First-principles data

formula & space group & functional & result \\
\hline
MgGa2S4 & Imma & r²SCAN & cell volume V (28 atoms) 534.5 Å³ \\
Hf2NbIn & Fm-3m & r²SCAN & cell volume V 328.5 Å³; number of formula units Z 4 \\
PdSe6Br2 & P-1 & rev-vdW-DF2 & cell volume V 236.4 Å³; number of atoms in the cell 9 \\
CaGa3 & Pm-3m & r²SCAN & cell volume V (Z = 1) 79.27 Å³; volume per atom 19.82 Å³ \\
Ga5P3As2 & Cm & r²SCAN & cell volume V 424.1 Å³; number of formula units Z 2 \\
rhombohedral sodium azide & - & r²SCAN & cell volume V (hexagonal axes, 12 atoms) 170.2 Å³ \\
BaSiGe & Amm2 & SOGGA & cell volume V (6 atoms) 152.1 Å³ \\
CuGeC & P3 & r²SCAN & cell volume V (Z = 24) 1067 Å³ \\
Nb2Ru & Fmmm & r2SCAN+D3(BJ)+SOC & cell volume V (Z = 4) 195.8 Å³ \\
NaBaSn & Imm2 & r²SCAN & cell volume V (Z = 4) 421.9 Å³ \\
TaGaAl2 & I4/mmm & r2SCAN-L & cell volume V 124.8 Å³; number of formula units Z 2 \\
AgCuSn2 & Pnnm & MACE-MPA-0 (machine-learned potential) & cell volume V 174.3 Å³; number of atoms in the cell 8 \\
MgPtSn & F-43m & LDA & cell volume V (12 atoms) 240.8 Å³ \\
Cd2SnSiAs4 & I-4 & r²SCAN & cell volume V (16 atoms) 417.6 Å³ \\
Hf2SnSe5Te & Cm & r2SCAN+rVV10+SOC & cell volume V 487.5 Å³; number of formula units Z 2 \\
Ga2AlP3 & I-4m2 & WC & cell volume V 246.8 Å³; number of formula units Z 2; volume per atom 20.57 Å³ \\
Na2CoPdO4 & P2/m & r2SCAN+U & cell volume V 83.68 Å³; number of formula units Z 1 \\
ZnAu2Ga & P63/mmc & r²SCAN & cell volume V (8 atoms) 139.5 Å³ \\
Cs2KTaTe4 & I-42m & r2SCAN+rVV10 & cell volume V 698.2 Å³; number of formula units Z 2 \\
K2PmErTe4 & P2/m & r2SCAN+rVV10 & cell volume V 282.8 Å³; number of formula units Z 1; volume per atom 35.35 Å³ \\
tungsten triselenide & Imma & PET-OMAD-S (machine-learned potential) & cell volume V 356.1 Å³; number of atoms in the cell 16 \\
Ag2CdBr2I2 & P1 & LDA & cell volume V 217.2 Å³; number of formula units Z 1 \\
V6Zn2N & P4/mmm & PBEsol & cell volume V 109.0 Å³; number of formula units Z 1 \\
Mg4GeSe5 & I4/m & PET-OMAD-S (machine-learned potential) & cell volume V (20 atoms) 411.0 Å³; volume per atom 20.55 Å³ \\